DFT results

Crystal & Space group & Method & Result \\
\hline
PaPdP$_2$ & I4/mmm, no. 139 & r²SCAN & hull distance 0.0 meV per atom; cohesive energy 5.35 eV/atom; electronic density of states at the Fermi level N(E$_F$) 0.30 per eV per atom; unrenormalized Sommerfeld coefficient γ$_0$ 2.80 mJ/(mol K²); calculated density 9.45 g/cm³; formation enthalpy with spin-orbit coupling -1.047 eV/atom \\
Sr4Mg3Pd2 & C2/m & r²SCAN & hull distance 45 meV per atom; cohesive energy 2.61 eV/atom; electronic density of states at the Fermi level N(E$_F$) 0.65 per eV per atom; unrenormalized Sommerfeld coefficient γ$_0$ 13.77 mJ/(mol K²); calculated density 3.72 g/cm³ \\
MgZr$_4$SnC$_2$ & P$\bar{6}$m2, no. 187 & r²SCAN & hull distance 45 meV per atom; cohesive energy 6.08 eV/atom; electronic density of states at the Fermi level N(E$_F$) 0.44 per eV per atom; unrenormalized Sommerfeld coefficient γ$_0$ 8.32 mJ/(mol K²); calculated density 5.92 g/cm³; formation enthalpy with spin-orbit coupling -0.711 eV/atom \\
ScZr$_3$C$_2$S$_2$ & P3m1, no. 156 & r²SCAN & hull distance 21 meV per atom; cohesive energy 6.82 eV/atom; electronic density of states at the Fermi level N(E$_F$) 0.38 per eV per atom; unrenormalized Sommerfeld coefficient γ$_0$ 7.20 mJ/(mol K²); calculated density 5.46 g/cm³ \\
V$_4$W$_5$Mo & C2/m, no. 12 & r²SCAN & hull distance 18 meV per atom; cohesive energy 6.50 eV/atom; electronic density of states at the Fermi level N(E$_F$) 0.63 per eV per atom; unrenormalized Sommerfeld coefficient γ$_0$ 14.8 mJ/(mol K²); calculated density 13.66 g/cm³; formation enthalpy with spin-orbit coupling -0.074 eV/atom \\
Pt5S4 & P21/c & r²SCAN & hull distance 73 meV per atom; cohesive energy 4.88 eV/atom; electronic density of states at the Fermi level N(E$_F$) 0.32 per eV per atom; unrenormalized Sommerfeld coefficient γ$_0$ 6.84 mJ/(mol K²); calculated density 12.08 g/cm³; formation enthalpy with spin-orbit coupling -0.395 eV/atom \\
TaVMo$_6$ & Cmmm, no. 65 & r²SCAN & hull distance 22 meV per atom; cohesive energy 5.90 eV/atom; electronic density of states at the Fermi level N(E$_F$) 0.44 per eV per atom; unrenormalized Sommerfeld coefficient γ$_0$ 8.32 mJ/(mol K²); calculated density 10.76 g/cm³; formation enthalpy with spin-orbit coupling -0.105 eV/atom \\
Mg$_4$In$_2$Bi & I$\bar{4}$2d, no. 122 & r²SCAN & hull distance 138 meV per atom; cohesive energy 2.05 eV/atom; electronic density of states at the Fermi level N(E$_F$) 0.44 per eV per atom; unrenormalized Sommerfeld coefficient γ$_0$ 7.28 mJ/(mol K²); calculated density 5.07 g/cm³; formation enthalpy with spin-orbit coupling -0.062 eV/atom \\
HfPt$_5$As & P4/mmm, no. 123 & r²SCAN & hull distance 30 meV per atom; cohesive energy 6.15 eV/atom; electronic density of states at the Fermi level N(E$_F$) 0.36 per eV per atom; unrenormalized Sommerfeld coefficient γ$_0$ 5.95 mJ/(mol K²); calculated density 17.63 g/cm³; formation enthalpy with spin-orbit coupling -0.732 eV/atom \\
NdRhSi2 & Cmcm & r²SCAN & hull distance 6 meV per atom; electronic density of states at the Fermi level N(E$_F$) 0.44 per eV per atom; unrenormalized Sommerfeld coefficient γ$_0$ 4.16 mJ/(mol K²); calculated density 6.77 g/cm³ \\
ZrTiTaNb & F-43m & r²SCAN & hull distance 90 meV per atom; cohesive energy 6.10 eV/atom; electronic density of states at the Fermi level N(E$_F$) 1.25 per eV per atom; unrenormalized Sommerfeld coefficient γ$_0$ 11.80 mJ/(mol K²); calculated density 8.97 g/cm³; formation enthalpy with spin-orbit coupling 0.085 eV/atom \\
RbRhPuS3 & P21/m & r2SCAN+rVV10 & hull distance 120 meV per atom; cohesive energy 4.64 eV/atom; electronic density of states at the Fermi level N(E$_F$) 0.58 per eV per atom; unrenormalized Sommerfeld coefficient γ$_0$ 8.22 mJ/(mol K²); calculated density 5.60 g/cm³; formation enthalpy with spin-orbit coupling -1.380 eV/atom \\
Ta$_2$IrTe$_6$ & C2/m, no. 12 & r2SCAN+rVV10 & hull distance 87 meV per atom; cohesive energy 4.70 eV/atom; electronic density of states at the Fermi level N(E$_F$) 0.44 per eV per atom; unrenormalized Sommerfeld coefficient γ$_0$ 9.36 mJ/(mol K²); calculated density 9.14 g/cm³; formation enthalpy with spin-orbit coupling -0.335 eV/atom \\
Ti$_4$NbIr & C2/m, no. 12 & r²SCAN & hull distance 22 meV per atom; cohesive energy 5.77 eV/atom; electronic density of states at the Fermi level N(E$_F$) 1.06 per eV per atom; unrenormalized Sommerfeld coefficient γ$_0$ 14.94 mJ/(mol K²); calculated density 8.09 g/cm³; formation enthalpy with spin-orbit coupling -0.389 eV/atom \\
Cu5Au2Ge & I4/mmm & r²SCAN & hull distance 39 meV per atom; cohesive energy 3.77 eV/atom; electronic density of states at the Fermi level N(E$_F$) 0.29 per eV per atom; unrenormalized Sommerfeld coefficient γ$_0$ 5.36 mJ/(mol K²); calculated density 12.08 g/cm³; formation enthalpy with spin-orbit coupling -0.003 eV/atom \\
Na$_6$SbF$_{12}$ & R$\bar{3}$, no. 148 & r²SCAN & hull distance 70 meV per atom; cohesive energy 3.66 eV/atom; electronic density of states at the Fermi level N(E$_F$) 0.74 per eV per atom; unrenormalized Sommerfeld coefficient γ$_0$ 33.1 mJ/(mol K²); calculated density 2.97 g/cm³; formation enthalpy with spin-orbit coupling -2.633 eV/atom \\